First-principles data

Formula & Symmetry & Functional & Result \\
\hline
Ga4TiO8 & C2/m & HSE & unit-cell volume (Z = 2) 289.9 Å³; volume per atom 11.15 Å³ \\
Cs2MoBr5I & I4mm & SevenNet-l3i5 (machine-learned potential) & conventional cell volume 707.3 Å³; number of atoms in the cell 18 \\
AgPb4O4Cl & P4/n & r²SCAN+rVV10 & volume of the conventional unit cell (Z = 2) 415.8 Å³; volume per atom 20.79 Å³ \\
BaAgAlF6 & P312 & PET-MAD-S 1.6 (machine-learned potential) & unit cell volume 146.4 Å³; number of formula units Z 1 \\